Calculated properties

formula  space group  system  theory  first-shell As bond distance (max.) [angstrom]  (V − V<sub>0</sub>)/V<sub>0</sub> [%]
CrAs2  Pnn2  at 5 GPa  r²SCAN  2.503  -4.645